BAl$_{2}$PAs$_{2}$ (I$\bar{4}$m2, tetragonal)
functional: GGA-PBEsol
formation energy: -0.18 eV per atom

Cs$_{5}$CuSb$_{2}$ (R$\bar{3}$m, rhombohedral), (10$\bar{1}$0) surface plane, 9.2 Å thick layer
functional: HSEsol
remark: doubtful: the k-mesh, or the interpolation on it, may be too coarse
surface electron affinity: 1.39 eV

GaBNP (P3m1, trigonal), (11$\bar{2}$0) surface plane, 4.8 Å thick layer
functional: HSE06 hybrid DFT
surface ionization energy: 5.92 eV

TiGeTe4 (Cmc21)
functional: r2SCAN+rVV10
band centre from the valence band top (filled shells, Te 5s): -11.32 eV
electrons per atom (filled shells, Te 5p): 4.2
band centre from the valence band top (filled shells, Te 5p): -2.97 eV

Al$_{5}$Sb$_{3}$Te$_{3}$ (Pmm2, orthorhombic)
functional: PET-MAD-S 1.6 (machine-learned potential)
shear modulus (Hill average): 21.06 GPa
Young's modulus (Hill average): 53.00 GPa
Poisson's ratio (Hill average): 0.258
longitudinal speed of sound in a polycrystal: 3.881 km/s
transverse speed of sound in a polycrystal: 2.215 km/s
elastic Debye temperature: 233.2 K

Zr$_{2}$Al (Cmcm, orthorhombic)
functional: r2SCAN meta-GGA
bulk modulus: 107 GPa

Ag$_{2}$SnF$_{7}$ (C2/c, monoclinic)
functional: r2SCAN meta-GGA
shear modulus: 23.7 GPa
Young's modulus: 61.0 GPa
Poisson ratio: 0.29
density: 5.76 g/cm³
hydrostatic bulk modulus: 39.5 GPa
universal anisotropy index: 1.7

KCu(CO$_{3}$)F (Pmc2$_{1}$, orthorhombic)
functional: r2SCAN meta-GGA
magnetic moment: 0.00 μB per atom

CaMgCo$_{2}$Ge$_{2}$ (P$\bar{3}$m1, trigonal)
functional: r2SCAN meta-GGA
field gradient Vzz (Ge): 2.82 ×10²¹ V/m²
field gradient's asymmetry (Ge): 0.28
quadrupole coupling size (Ge): 13.3 MHz
highest NQR line (Ge): 2.21 MHz

Sn$_{16}$SeS$_{31}$ (R3m, rhombohedral), (11$\bar{2}$3) surface plane
functional: r2SCAN meta-GGA
surface energy: 0.43 J/m²

MoNi5 (P-62m)
functional: r2SCAN meta-GGA
wavelength (dip in reflectance): 670 nm
reflectance (dip in reflectance): 59 %

Cu3CeBi2 (P-3m1, #164)
functional: PBEsol+SOC
calculated band gap: 0.00 eV

Cu(111) bonded to TaN-ended Ta$_{2}$N(10$\bar{1}$1) (ε-Fe2N type)
functional: r2SCAN+rVV10
work of separation: 2.57 J/m²
work of adhesion (at most twice the metal's surface energy): 2.57 J/m²
contact angle: 67.4 degrees
spacing: 1.98 Å

RbKTi4(PO4)6 (R-3, #148)
functional: r2SCAN meta-GGA
hole mass (in the ab plane): 3.6 m_e
hole mass (along c): 14 m_e

Al$_{0.5}$Ga$_{0.5}$As$_{0.3125}$P$_{0.6875}$/In$_{0.3125}$Al$_{0.5}$Ga$_{0.1875}$P heterojunction, coherently strained to (001)-oriented GaAs
functional: HSE06+SOC
hole barrier from the first layer into the second: 0.222 eV
calculated first layer's gap: 1.825 eV
calculated second layer's gap: 2.069 eV

AgGaS2 (Pna21), S on Ga's site, in the growth that favours it most
functional: r2SCAN with HSE06 band edges
formation energy with Fermi level at valence band top (charge +1): 1.53 eV
formation energy with Fermi level at valence band top (charge 0): 2.20 eV
formation energy with Fermi level at valence band top (charge -1): 3.29 eV
formation energy with Fermi level at valence band top (charge -2): 5.49 eV
formation energy with Fermi level at valence band top (charge -3): 7.85 eV

SrRhBi$_{2}$ (P4/nmm, tetragonal)
functional: r2SCAN+rVV10
formation energy: -0.58 eV per atom

Yb$_{2}$CdS$_{4}$ thiospinel
functional: GGA-PBE
formation energy: -1.36 eV per atom

Cmcm ZrSi(111) on P3121 Se(10-10)
functional: r2SCAN+rVV10
shortest distance across: 2.27 Å
interface dipole: -0.97 eV

TiTaMo$_{2}$ (Fm$\bar{3}$m, cubic)
functional: r2SCAN meta-GGA
interband ε2 (0.5 eV): 62
interband ε2 (0.75 eV): 37
interband ε2 (1 eV): 22
interband ε2 (1.25 eV): 28
interband ε2 (1.5 eV): 16
interband ε2 (2 eV): 15

La$_{2}$PSe (P4/mmm, tetragonal)
functional: DFT-LDA
elastic Debye temperature: 310.6 K

MnHfO$_{3}$ (R3c, rhombohedral), gap: HSE06, wavelength: 589, thickness: 500
functional: r2SCAN+U with independent particles and HSE06's gap, where absorption reaches 1 per μm
remark: 0.35 eV above the gap
photon energy at which absorption reaches 1 per μm: 4.97 eV

Ca$_{2}$MnCrO$_{6}$ (P$\bar{1}$, triclinic)
functional: HSE06 hybrid DFT
calculated least direct gap: 2.06 eV

CaRh$_{4}$As$_{12}$ (Im$\bar{3}$, cubic)
functional: r2SCAN meta-GGA
states at the Fermi level: 0.42 per eV per atom